DFT results

Ta7CrAu4 (space group No. 107); r2SCAN; cell volume V 412.2 Å³; number of formula units Z 2
Ge3Si4C3 (space group R3m); r2SCAN; cell volume V (hexagonal axes, 30 atoms) 437.9 Å³
TiZr2S3Se3 (space group No. 156); r2SCAN+rVV10; cell volume V (9 atoms) 207.7 Å³
Be2InSi2N5 (space group No. 186); r2SCAN; cell volume V 192.0 Å³; number of formula units Z 2